Computed values

r2SCAN+U+rVV10 predicts that Br8Fe2LiTl in C2/m has a splitting between the top valence band and the next same-spin band of 0.00 eV.
hybrid DFT (HSE06) gives HgMn5Rb2Te8Tl2 in Pccm a calculated band gap in the presence of spin-orbit coupling of 1.60 eV.